DFT results

crystal	symmetry	theory	remark	result	observed
SrLaON	R3m, no. 160	DFT-r2SCAN	-	E_hull 29 meV atom⁻¹; cohesive energy 5.56 eV per atom; crystal density 5.87 g/cc	-
Tl3Pb2PaS6 (thallium lead protactinium sulfide)	C2/m, no. 12	r2SCAN+rVV10	-	E_hull 0.0 meV atom⁻¹; cohesive energy 4.19 eV per atom; crystal density 7.31 g/cc; DFT+SOC formation energy -0.904 eV per atom	-
MgTiIrIn intermetallic	F-43m, no. 216	DFT-r2SCAN	-	E_hull 65 meV atom⁻¹; cohesive energy 4.47 eV per atom; crystal density 9.50 g/cc; DFT+SOC formation energy -0.485 eV per atom	-
CaBeTeO5	C2/c, no. 15	DFT-r2SCAN	-	E_hull 15 meV atom⁻¹; cohesive energy 5.00 eV per atom; crystal density 4.70 g/cc; DFT+SOC formation energy -2.195 eV per atom	-
Ta2W2O11	C2	DFT-r2SCAN	-	E_hull 111 meV atom⁻¹; cohesive energy 6.78 eV per atom; crystal density 5.25 g/cc; DFT+SOC formation energy -2.560 eV per atom	-
Ba2MnSi2O7	C2/c	r2SCAN+U	-	E_hull 7 meV atom⁻¹; crystal density 4.50 g/cc	-
RbHgAuSe2 (rubidium mercury gold selenide)	P2/c, no. 13	r2SCAN+rVV10	-	E_hull 25 meV atom⁻¹; cohesive energy 2.75 eV per atom; crystal density 7.12 g/cc; DFT+SOC formation energy -0.581 eV per atom	-
TbCrO4	I4122	r2SCAN+U	4f levels left out	E_hull 0.0 meV atom⁻¹; crystal density 5.73 g/cc; total magnetization excluding 4f moments 1 μB per formula unit	-
Zn2V3O8 (zinc vanadium oxide)	C2/m, no. 12	r2SCAN+U	-	E_hull 46 meV atom⁻¹; crystal density 4.94 g/cc	-
KLiPdF6	P312	DFT-r2SCAN	-	E_hull 15 meV atom⁻¹; cohesive energy 3.61 eV per atom; crystal density 3.26 g/cc	-
RaSi(PO4)2	C2/m, no. 12	DFT-r2SCAN	-	E_hull 0.0 meV atom⁻¹; cohesive energy 5.78 eV per atom; crystal density 4.75 g/cc; DFT+SOC formation energy -2.807 eV per atom	-
wurtzite gallium(III) arsenide	-	DFT-r2SCAN	-	E_hull 11 meV atom⁻¹; cohesive energy 3.30 eV per atom; crystal density 5.28 g/cc	GaAs (F-43m): cohesive energy = 146 kcal/mol, density = 5.32 g/cm³ (semi-insulating)
Ba4La2Ti3Nb2O18	R-3m, no. 166	DFT-r2SCAN	-	E_hull 22 meV atom⁻¹; cohesive energy 6.63 eV per atom; crystal density 6.22 g/cc	-
K3LuAs2 (potassium lutetium arsenide)	Ibam, no. 72	r2SCAN+rVV10	-	E_hull 13 meV atom⁻¹; cohesive energy 3.12 eV per atom; crystal density 3.52 g/cc	-
Fe17InO24 (iron indium oxide)	Imm2, no. 44	r2SCAN+U	-	E_hull 8 meV atom⁻¹; crystal density 5.24 g/cc	-
RbNaMnBr4 (rubidium sodium manganese bromide)	P21/m, no. 11	r2SCAN+U+rVV10	-	E_hull 60 meV atom⁻¹; crystal density 3.56 g/cc	-
CsFeMoF6 (cesium iron molybdenum fluoride)	Imma, no. 74	r2SCAN+U	-	E_hull 0.0 meV atom⁻¹; crystal density 4.26 g/cc	-
CuScF5 (copper scandium fluoride)	C2/c, no. 15	DFT-r2SCAN	-	E_hull 33 meV atom⁻¹; cohesive energy 4.94 eV per atom; crystal density 3.76 g/cc	-
CaB8O11(OH)4	P21, no. 4	DFT-r2SCAN	-	E_hull 0.0 meV atom⁻¹; cohesive energy 6.06 eV per atom; crystal density 2.14 g/cc	-
Ba3AgPuS6	R-3c	r2SCAN+rVV10	-	E_hull 41 meV atom⁻¹; cohesive energy 4.76 eV per atom; crystal density 5.36 g/cc; DFT+SOC formation energy -1.872 eV per atom	-
AmCmV2O8	I-4m2, no. 119	DFT-r2SCAN	-	E_hull 1 meV atom⁻¹; cohesive energy 6.27 eV per atom; crystal density 6.99 g/cc; M_tot 0.00 μB per formula unit; DFT+SOC formation energy -3.097 eV per atom	-
CdScPuO6 (cadmium scandium plutonium oxide)	P-31c, no. 163	r2SCAN+U	-	E_hull 114 meV atom⁻¹; crystal density 6.84 g/cc	-
Cs2PdI2Cl2	Pmm2	r2SCAN+rVV10	-	E_hull 53 meV atom⁻¹; cohesive energy 3.05 eV per atom; crystal density 3.96 g/cc; DFT+SOC formation energy -1.394 eV per atom	-
Sr(NH3)2Cl2	C2/m	r2SCAN+rVV10	-	E_hull 0.0 meV atom⁻¹; cohesive energy 3.63 eV per atom; crystal density 1.91 g/cc	-
Y7CoI12 (yttrium cobalt iodide)	R-3, no. 148	r2SCAN+rVV10	-	E_hull 0.0 meV atom⁻¹; cohesive energy 4.05 eV per atom; crystal density 5.04 g/cc; DFT+SOC formation energy -1.391 eV per atom	-
phosphorus trichloride	Pnma, no. 62	r2SCAN+rVV10	-	E_hull 0.0 meV atom⁻¹; cohesive energy 2.74 eV per atom; crystal density 2.07 g/cc	-
Ag3AlS3	P21/c	DFT-r2SCAN	-	E_hull 41 meV atom⁻¹; cohesive energy 3.54 eV per atom; crystal density 5.19 g/cc	-
silver hexafluoroantimonate(V)	P-31c, no. 163	DFT-r2SCAN	-	E_hull 0.0 meV atom⁻¹; cohesive energy 3.56 eV per atom; crystal density 4.48 g/cc; DFT+SOC formation energy -2.214 eV per atom	AgSbF6 (KSbF6 type, cubic, Ia-3): density = 4.75 g/cm³ (pycnometry)
Mg2SiO4	I-42d	DFT-r2SCAN	-	E_hull 59 meV atom⁻¹; cohesive energy 5.80 eV per atom; crystal density 3.02 g/cc	Mg2SiO4 (olivine, Pnma): density = 3.2136 g/cm³ (298 K, X-ray diffraction)
Cs2MgSnBr6 (cesium magnesium tin bromide)	Fm-3m, no. 225	r2SCAN+rVV10	-	E_hull 23 meV atom⁻¹; cohesive energy 3.18 eV per atom; crystal density 4.28 g/cc; DFT+SOC formation energy -1.604 eV per atom	-
Ba3GdLuS6 (barium gadolinium lutetium sulfide)	R-3c, no. 167	r2SCAN+rVV10	-	E_hull 0.0 meV atom⁻¹; cohesive energy 5.57 eV per atom; crystal density 5.21 g/cc	-
NaFeAs2O7	C2, no. 5	r2SCAN+U	-	E_hull 0.0 meV atom⁻¹; crystal density 4.19 g/cc	-